We ran SCAN+rVV10 on C4H10N2O4 (P212121) and found that its unit cell volume is 603.1 Å³, its number of formula units Z is 4 and its volume per atom is 7.538 Å³. We ran optB86b-vdW on the Pt-Cu-Al compound Pt2CuAl (P4/mmm) and found that its cell volume V is 55.61 Å³, its number of atoms in the cell is 4 and its volume per atom is 13.90 Å³. When Ga (gallium) (Cmce) is calculated with r2SCAN meta-GGA, the cell volume is 155.0 Å³ and the number of atoms in the cell is 8. When AuPO4 (I-4) is calculated with DFT (PBEsol), the unit cell volume (12 atoms) is 150.5 Å³ and the volume per atom is 12.54 Å³. When zirconium tantalum carbide (ZrTa2C3) (I4/mmm) is calculated with DFT (PBEsol), the unit cell volume is 137.7 Å³ and the number of formula units Z is 2. We ran r2SCAN+U on magnesium zinc nickel oxide (Mg14ZnNiO16) (P4/mmm) and found that its volume of the conventional unit cell (32 atoms) is 297.9 Å³. We ran HSE06 hybrid DFT on Ag5Cu (Pmmm) and found that its cell volume V (6 atoms) is 101.0 Å³. We ran r2SCAN+rVV10 on HoP (Fm-3m) and found that its volume of the unit cell is 177.0 Å³ and its number of formula units Z is 4.